We ran r²SCAN+rVV10 on MoNa2O3S [P2_1/m] and found that its total spin moment is 0.00 μB per formula unit. When VTiTaO6 (vanadium titanium tantalum oxide) [P4_2nm] is calculated with WC (remark: other calculations of this phase find no net moment), the total spin moment is 2.00 μB per formula unit. We ran DFT (PBE) on Co2NiGaN (cobalt nickel gallium nitride) [P4/mmm] and found that its total spin moment is 1.47 μB per formula unit. We ran revPBE+D3 on full-Heusler VRu2Ge (remark: in its own antiferromagnetic order) and found that its total spin moment is 0.00 μB per formula unit.